First-principles data

Ge(BF4)2 (C2/m) | r2SCAN+rVV10 | volume of the unit cell: 240.9 Å³ | number of atoms in the cell: 22 | volume per atom: 10.95 Å³
ReZnSr$_{2}$O$_{6}$ (Fm$\bar{3}$m) | DFT (PBE) | conventional cell volume: 516.9 Å³ | number of atoms in the cell: 40 | volume per atom: 12.92 Å³
ordered Ga$_{0.5}$Al$_{0.5}$As (F$\bar{4}$3m) | DFT (PBE) | unit cell volume: 1522 Å³ | number of atoms in the cell: 64
MgSiAs$_{2}$ (P3m1) | DFT (r2SCAN) | unit-cell volume: 95.91 Å³ | number of formula units Z: 1